Simulation summary

crystal & symmetry & theory & result \\
\hline
ordered Cd$_{0.5}$Mg$_{0.125}$Hg$_{0.375}$S$_{0.5}$Se$_{0.5}$ & #156 & GGA-PBEsol & volume of the unit cell 423.6 Å³; number of atoms in the cell 16 \\
TaMn & #221 & GGA-PBEsol & unit cell volume (2 atoms) 27.70 Å³ \\
TiWRu4Al2 & P4/mmm & GGA-PBEsol & cell volume 110.4 Å³; number of atoms in the cell 8 \\
orthorhombic FeMoO4 & Cmmm, no. 65 & r2SCAN+U & volume of the conventional unit cell 130.2 Å³; number of atoms in the cell 12 \\